## Pd2FeGa (space group I4/mmm)
r2SCAN results
conventional cell volume: 113.0 Å³
number of formula units Z: 2

## MgHg3Se3Te (space group Pmm2)
TPSS results
conventional cell volume: 248.7 Å³
number of formula units Z: 1
volume per atom: 31.09 Å³

## Ge3Si5 (space group Amm2)
LDA results
conventional cell volume (16 atoms): 325.2 Å³

## WN2 (space group Fd-3m)
r2SCAN results
conventional cell volume: 614.9 Å³
number of formula units Z: 8
volume per atom: 25.62 Å³

## BaZrN2 (space group P4/nmm)
r2SCAN results
conventional cell volume (Z = 2): 146.1 Å³
volume per atom: 18.27 Å³

## La2RuRhGe4 (space group Pm)
r2SCAN results
conventional cell volume: 163.8 Å³
number of formula units Z: 1

## ScTaCl8 (space group P2)
PBE+D3(BJ) results
conventional cell volume: 266.5 Å³
number of formula units Z: 1

## CsGaSe2 (space group C2/c)
r2SCAN results
conventional cell volume: 559.8 Å³
number of atoms in the cell: 16
volume per atom: 34.99 Å³

## Ba3HfTi2O9 (space group Pmm2)
PBE results
conventional cell volume: 209.1 Å³
number of formula units Z: 1

## Ti2Ag (space group P63/mmc)
r2SCAN results
remark: doubtful
conventional cell volume (6 atoms): 105.2 Å³

## PdS2 (space group Pnnm)
r2SCAN results
conventional cell volume (Z = 2): 106.6 Å³
volume per atom: 17.76 Å³

## Mn3Rh (space group P-4m2)
PBEsol results
conventional cell volume (4 atoms): 47.20 Å³